Simulation summary

formula	symmetry	functional	remark	result	observed
Lu1 Ni1 Si1	I4_1md, no. 109	PBEsol+DMFT	-	electronic heat capacity coefficient γ 4.623 mJ/(mol K²)	-
TiB	Pnma	r²SCAN	-	electron phonon coupling lambda 0.29; three lowest branches share of lambda 24 %; superconducting temperature 0.00 K; superconducting temperature anisotropic 0.00 K; Sommerfeld coefficient with phonon enhancement 2.8 mJ/(K² mol of formula units); states of both spins at Fermi level 0.45 per eV per atom	Sommerfeld coefficient = 2.96 mJ/(mol K²)
a-Si0.733C0.267:H (14 at.% H, mass density 2.222 g cm⁻³)	-	r2SCAN+rVV10	a learned potential made the glass	vibrational entropy at 300 K 1.71 k_B per atom; zero-point energy 99.4 meV/atom	-
La2Rh3AgSb4	P-4m2	r²SCAN	-	energy above hull 37 meV/atom; cohesive energy 4.58 eV/atom; states at Fermi level 0.42 per eV per atom; unenhanced Sommerfeld coefficient 9.9 mJ/(mol K²); density 8.73 g/cm³; formation energy with spin-orbit coupling -0.850 eV/atom	-
Ga2 Nb1 V2	P4/mbm, no. 127	r²SCAN	-	energy above hull 98 meV/atom; cohesive energy 4.54 eV/atom; states at Fermi level 0.44 per eV per atom; unenhanced Sommerfeld coefficient 5.25 mJ/(mol K²); density 7.38 g/cm³	-
CaAu8In2	C2/m	r²SCAN	-	energy above hull 64 meV/atom; cohesive energy 3.40 eV/atom; states at Fermi level 0.25 per eV per atom; unenhanced Sommerfeld coefficient 6.4 mJ/(mol K²); density 14.66 g/cm³; formation energy with spin-orbit coupling -0.281 eV/atom	-
Ru2 Si1 W1	P4/mmm, no. 123	PBEsol+DMFT	-	electronic heat capacity coefficient γ 5.376 mJ/(mol K²)	-
Cs1 Gd1 S2	P6_3/mmc, no. 194	r2SCAN+rVV10	-	vibrational entropy (50 K) 22.4 J/(mol K); vibrational entropy (100 K) 58.8 J/(mol K); vibrational entropy (200 K) 114.0 J/(mol K); vibrational entropy (298 K) 150.8 J/(mol K); vibrational entropy (600 K) 218.4 J/(mol K); vibrational entropy (1000 K) 268.8 J/(mol K)	-